crystal & symmetry & case & theory & mean lattice thermal conductivity at 300 K by the Boltzmann equation in a learned potential, with one element's mass changed [W/(m K)] & lattice thermal conductivity in its best direction at 300 K by the Boltzmann equation in a learned potential, with one element's mass changed [W/(m K)] & lattice thermal conductivity in its worst direction at 300 K by the Boltzmann equation in a learned potential, with one element's mass changed [W/(m K)] & ratio of the best direction's lattice thermal conductivity to the worst's at 300 K by the Boltzmann equation in a learned potential, with one element's mass changed & mean lattice thermal conductivity with one isotope of each element at 300 K by the Boltzmann equation in a learned potential, with one element's mass changed [W/(m K)] & mean width of the phonons, as a share of their frequency, at 300 K by the Boltzmann equation in a learned potential, with one element's mass changed [%] \\
\hline
AlPON$_{2}$ & C2/m, monoclinic & temperature: 300, grain: 20, mass of: Al, mass: 39.5 & Boltzmann equation in PET-MAD, on a structure that the potential relaxed and DFT didn't, with Al's mass set to 39.5 & 51.98 & 69.44 & 36.65 & 1.89 & 52.02 & 0.62 \\